Computed values

Within r²SCAN, Bi$_{2}$AgAc (I4/mmm) is found to have a net magnetic moment of 0.00 μB per formula unit.
Within GGA-PBE, L12 Ru$_{3}$Nb (Pm$\bar{3}$m) is found to have a net magnetic moment of 0.00 μB per formula unit.